First-principles data

1. Nb2MoCN2 in P-6m2: r2SCAN meta-GGA volume of the conventional unit cell 192.6 Å³, number of atoms in the cell 18
2. Cs2KRuC6N6 in Fm-3m: SevenNet-0 (machine-learned potential) volume of the conventional unit cell (Z = 4) 1667 Å³, volume per atom 26.05 Å³
3. LiMgN in F-43m: PET-OMat-S (machine-learned potential) volume of the conventional unit cell (Z = 4) 125.5 Å³
4. Rh3F4 in P-1: r2SCAN meta-GGA volume of the conventional unit cell (Z = 11) 944.0 Å³